Calculated properties

LaNiSb2 in P4/nmm was studied in rMS-RPBEl, where its electronic density of states near the Fermi level (within about 0.2 eV) equals 0.607 states/eV per atom.

Ti4WIr in P-3m1 was studied in r²SCAN, where its optical absorption per unit volume of a small spherical particle in water between 400 and 700 nm equals 12 μm²/μm³ and its optical absorption per unit volume of a small spherical particle in water between 700 and 1350 nm equals 3.8 μm²/μm³.

Within r²SCAN, Mn2FeGe in F-43m is found to have a V/N of 12.9 A^3/atom.

Within r2SCAN+U+rVV10, ZnCoI4 in I41/a is found to have an E_above_hull of 5 meV/atom, a density of 4.90 g/cm^3 and a spin-orbit-corrected formation energy per atom of -0.454 eV/atom.

Within r²SCAN, Rb2TeO3 in C2/m is found to have an E_above_hull of 11 meV/atom, a cohesive energy (E_coh) of 3.65 eV/atom, a density of 4.10 g/cm^3 and a spin-orbit-corrected formation energy per atom of -1.593 eV/atom.

The As(P) defect in InGaPSb in I212121 (1 in 8) was studied in r²SCAN, where its ΔE_sub equals 0.00 eV.

Gd2P3N7 in P-421m was studied in r²SCAN, where its average on-site plus induced spin moment μ_s per Gd equals 7 Bohr magnetons.

Within r2SCAN+rVV10, Cs2BaCd2S4 in C2/m is found to have a mean Bader effective charge Q_B of Cs of 0.81 e, a mean Bader effective charge Q_B of Ba of 1.45 e, a mean Bader effective charge Q_B of Cd of 0.82 e and a mean Bader effective charge Q_B of S of -1.17 e.

Nb3V(3 3 1) surface in Fm-3m was studied in r²SCAN, where its surface formation energy equals 2.43 J m⁻².

Ba2Pd4SbAs3 in P-4m2 was studied in r²SCAN, where its spectral position of the reflectivity minimum equals 470 nm and its reflectance at the local minimum of the reflection spectrum equals 21 %.

Within r²SCAN, Al3Si in Pm-3m is found to have an unscreened intraband plasma energy of 12.24 eV, an energy of the lowest-lying plasmon of 17.07 eV, a −Re(ε)/Im(ε) at a wavelength of 633 nm of 1.4, a percentage of solar radiation absorbed by an opaque slab of 9 %, a luminous transmittance of a 10 nm thick film of 6 % and an avg. Im ε_inter for λ from 800 to 2500 nm of 62.

RbTlFeCl4 in P-1 was studied in r2SCAN+U+rVV10, where its V/N equals 29.1 A^3/atom.

SrVF5 in C2/c was studied in r2SCAN+U, where its electron effective mass along b equals 28 m_e and its electron effective mass along a equals 29 m_e.

SrMn2F6 in P-31m was studied in r2SCAN+U (remark: the magnetic order is undecided), where its largest site-resolved magnetic moment equals 4.27 Bohr magnetons, its magnetization equals 0.85 T and its energy of the lowest non-ferromagnetic order relative to the ferromagnetic state equals 0.0 meV per magnetic atom.

Within r²SCAN, a Cd/ZnO(10-10) Schottky junction is found to have an areal energy density of the interface of 0.71 J m⁻².

Within r²SCAN, Cs2TlRh3F12 in R-3m is found to have a calculated energy gap of 1.30 eV.

BeAs2 in P21/c was studied in r2SCAN with spin–orbit coupling (remark: The undoped crystal's own electrons and holes change the coefficient by 10 μV/K or more up to 10¹⁸ per cm³ at 900 K, and the second set's often at heavier doping and lower temperature too. Those values hang on the gap, and on giving electrons and holes the same relaxation time. r2SCAN usually makes a gap too narrow. HSE06 gives these bands a gap of 1.40 eV), where its thermoelectric power of the undoped crystal at 600 K with density-of-states scattering equals 398 μV K⁻¹ and its thermoelectric power of the undoped crystal at 900 K with density-of-states scattering equals 233 μV K⁻¹.

Within mTASK, Na3GaP2O8 in C2/m is found to have a calculated direct band gap of 7.110 eV.

PuAlSiH in P-6m2 was studied in r²SCAN, where its N(E_F) including spin-orbit coupling equals 0.15 per eV per atom.

The Sn(Bi) defect in BiSnSbO6 in P312 was studied in r2SCAN with HSE06 band edges (remark: further charges may be stable), where its emission linewidth at room temperature for hole capture by the -1 charge state equals 0.55 eV.

Within r2SCAN with spin–orbit coupling, CaMgB2O5 in P21/c is found to have a spin-orbit-induced spin splitting in the valence band of 0.00 meV, a VB spin-splitting coefficient α of 0.00 eV Å, a CB spin splitting of 0.00 meV and a conduction-band spin-splitting coefficient α of 0.00 eV Å.

Co3Al2 in R-3m was studied in r²SCAN, where its electronic density of states near the Fermi level (within about 0.2 eV) equals 0.583 states/eV per atom, its electron spin polarization in an energy window around E_F equals -35.30 % and its maximum site-projected spin moment equals 1.289 Bohr magnetons.

Within r2SCAN+D3(BJ)-ATM, In3AsSSe2(1 0 0) surface in Pmn21 (4.1 Å film) is found to have a CBM depth below vacuum of 3.65 eV.

ZnInAsTe in I212121 was studied in r²SCAN, where its density equals 5.57 g/cm^3, its E_compound − E_competing phases equals 38 meV/atom and its cohesive energy (E_coh) equals 2.69 eV/atom.